DFT results

## intermetallic TaNb₂Ru in #123
r2SCAN meta-GGA results
avg. Bader vol. (Ta): 17.1 Å3
avg. Bader vol. (Nb): 15.0 Å3
avg. Bader vol. (Ru): 19.9 Å3

## Mo₂O₂(PO₄)(P₂O₇) in #2
r2SCAN+U results
avg. Bader vol. (Mo): 9.3 Å3
avg. Bader vol. (P): 2.8 Å3
avg. Bader vol. (O): 16.2 Å3

## strontium magnesium gold germanide (Sr₂MgAu₃Ge₄) in #115
r2SCAN meta-GGA results
avg. Bader vol. (Sr): 19.0 Å3
avg. Bader vol. (Mg): 6.7 Å3
avg. Bader vol. (Au): 27.0 Å3
avg. Bader vol. (Ge): 22.9 Å3

## Ba₄Mg(CN₂)₄F₂ in #14
r2SCAN meta-GGA results
avg. Bader vol. (Ba): 23.8 Å3
avg. Bader vol. (Mg): 5.0 Å3
avg. Bader vol. (C): 6.2 Å3
avg. Bader vol. (N): 16.8 Å3
avg. Bader vol. (F): 13.7 Å3

## copper iron chromium telluride (CuFeCrTe₄) in #91
r2SCAN meta-GGA results
avg. Bader vol. (Cu): 16.9 Å3
avg. Bader vol. (Fe): 12.6 Å3
avg. Bader vol. (Cr): 12.1 Å3
avg. Bader vol. (Te): 32.6 Å3

## Sc2TaB6 in P6/mmm
r2SCAN meta-GGA results
avg. Bader vol. (Sc): 8.9 Å3
avg. Bader vol. (Ta): 12.5 Å3
avg. Bader vol. (B): 9.3 Å3

## intermetallic TaCuAl in #38
r2SCAN meta-GGA results
avg. Bader vol. (Ta): 17.2 Å3
avg. Bader vol. (Cu): 15.5 Å3
avg. Bader vol. (Al): 10.1 Å3

## intermetallic Y₅Sc₄ in #193
r2SCAN meta-GGA results
avg. Bader vol. (Y): 26.3 Å3
avg. Bader vol. (Sc): 32.7 Å3